DFT results

Sn6(S6)(P2S6)6 [P1, No. 1] | r2SCAN+rVV10 | formation enthalpy: -0.33 eV atom⁻¹
cesium hexafluoroscandate [P21/c, No. 14] | r2SCAN | electron effective mass in a direction tilted 10 degrees from the perpendicular to the ab plane: 0.47 m_0 | electron effective mass along the b axis: 0.49 m_0 | m_e* at 10° from a: 0.52 m_0
BaPr2NiO5 [Immm, No. 71], (100) facet, terminated by BaPr2NiO5 over BaPr2NiO5, from the bulk band edges | r2SCAN+U (remark: 4f levels left out) | E_vac − E_VBM: 3.93 eV
BaSi(PO4)2 [R-3m, No. 166] | r2SCAN | principal component of the electric field gradient at the barium site: 21.0 ×10²¹ V/m² | asymmetry parameter of the electric field gradient at Ba: 0.00 | absolute value of eQV_zz/h at the barium nucleus: 120 MHz | highest NQR transition frequency for Ba: 60.0 MHz | principal component of the electric field gradient at the silicon site: 0.36 ×10²¹ V/m² | asymmetry parameter of the electric field gradient at Si: 0.00
TiRuO3 [R3c] | MACE-MPA-0 (machine-learned potential) | average volume per atom: 10.4 Å3/atom
AgGa5Se8 [C2, No. 5] | r2SCAN | square root of the a-axis mean-square displacement of Se at 298 K: 0.110 Å | b-axis RMS displacement of Se at 298 K: 0.109 Å | root mean square atomic displacement (Se, ∥ c, 298 K): 0.109 Å
MgGe2VO6 [P21/c, No. 14] | r2SCAN+U | absolute value of eQV_zz/h at the vanadium nucleus: 1.13 MHz | highest NQR transition frequency for V: 0.223 MHz
K2NaTeSe2Cl [Amm2, No. 38] | DD-RSH-CAM with spin-orbit coupling | calculated band-gap energy: 2.39 eV